Task: estimate the r2SCAN+rVV10 result for AuKCsSb (P21/m, #11).
Answer: bulk modulus 20 GPa

Q: What does r2SCAN+U give for NiAg2TeO6 (P-1, #2)?
A: The bulk over shear modulus is 2.45, the longitudinal sound speed is 4.90 km/s, the transverse sound speed is 2.52 km/s, the mean sound speed is 2.82 km/s, the Debye temperature is 367 K and the minimum lattice thermal conductivity is 1.1 W/(m K).

Q: What does r2SCAN+rVV10 give for GaBa3As3 (Pnma, #62)?
A: The elastic constant (C11) is 83.6 GPa, the elastic constant (C12) is 17.7 GPa, the elastic constant (C13) is 24.4 GPa, the elastic constant (C22) is 78.4 GPa, the elastic constant (C23) is 24.3 GPa and the elastic constant (C33) is 76.7 GPa.

Q: What does LDA give for Ta2Ge (Pnma, #62)?
A: The volume is 16.2 Å³/atom.

Task: estimate the r2SCAN+rVV10 result for Al2TlKI8 (R-3, #148).
Answer: mean Bader charge (K) 0.90 e, mean Bader charge (Tl) 0.64 e, mean Bader charge (Al) 2.19 e and mean Bader charge (I) -0.74 e

Q: What does r2SCAN+rVV10 give for AuRbPSeS2 (C2/m, #12)?
A: The mean Bader charge (Rb) is 0.83 e, the mean Bader charge (Au) is 0.11 e, the mean Bader charge (P) is 0.85 e, the mean Bader charge (Se) is -0.51 e and the mean Bader charge (S) is -0.64 e.

Task: estimate the r²SCAN result for the AlSb (001)–Sc interface.
Answer: interface energy -1.19 J/m²

Task: estimate the r²SCAN result for Mn3Ba2As2O2 (I4/mmm, #139).
Answer: mean phonon frequency 179 cm-1, Debye temperature of the mean phonon frequency 344 K, widest phonon gap 10 cm-1, zero point energy 33.4 meV/atom and isochoric specific heat at 298 K 0.336 J/(g K)

Task: estimate the HSE06 result for Mg2Zn3S5 (Imm2) (-1% uniaxial strain along [010]).
Answer: longest distance from S to its first shell of neighbours 2.440 Å and mean transverse strain 0.318 %

Task: estimate the r²SCAN result for AlCo5Ti4 (P4/mmm, #123).
Answer: nearest neighbours (Ti–Co) 2.52 Å and nearest neighbours (Co–Al) 2.55 Å

Q: What does r²SCAN give for a (001)-oriented triclinic Al11Mn4 surface (terminated by Mn over 2 Al)?
A: The surface energy is 1.36 J/m2.

Task: estimate the r²SCAN result for the (11-20) surface of YCuZnAs2 (P3m1) (ending in YCuZnAs2 over YCuZnAs2).
Answer: tensile surface stress averaged over directions 0.6 N/m